compound & space group & functional & energy of formation [eV/atom] \\
\hline
TaPd2Pt8 & C2/m, No. 12 & DFT-r2SCAN & -0.35 \\